DFT results

BaMgGe (Pnma) / HSE / unit-cell volume (Z = 4): 341.5 Å³
CaCd2S3 (Cmmm) / GGA-PBEsol / unit-cell volume (12 atoms): 282.6 Å³
monoclinic AgCd2InS4 (Cm, no. 8) / LDA / unit-cell volume: 377.9 Å³ / number of formula units Z: 2 / volume per atom: 23.62 Å³
trigonal BaO6Sb2 (P-31m, no. 162) / r²SCAN / unit-cell volume (Z = 1): 142.3 Å³
monoclinic Cs4Li3MgSbTe3 (P21/m, no. 11) / HSE06+D3 / unit-cell volume (24 atoms): 779.8 Å³ / volume per atom: 32.49 Å³
tetragonal Cu2EuKTe4 (P4mm, no. 99) / r²SCAN+rVV10 / unit-cell volume (8 atoms): 214.5 Å³
cubic Cd3HfNi2 (Fd-3m, no. 227) / r²SCAN / unit-cell volume (96 atoms): 1645 Å³
monoclinic Al6CuNiRh4 (C2/m, no. 12) / HSE / unit-cell volume: 311.5 Å³ / number of formula units Z: 2 / volume per atom: 12.98 Å³
La2Pd4InAs3 (P-4m2) / r²SCAN / unit-cell volume (Z = 1): 202.6 Å³
NaLiF2 (P4/mmm) / r²SCAN / unit-cell volume (4 atoms): 41.52 Å³
monoclinic Fe3La2Ru3Si4 (P2/m, no. 10) / PET-OMat-S (machine-learned potential) / unit-cell volume (Z = 1): 191.1 Å³ / volume per atom: 15.92 Å³
CdZnSeTe (R3m) / Stillinger-Weber (force field) / unit-cell volume (hexagonal axes, 12 atoms): 336.9 Å³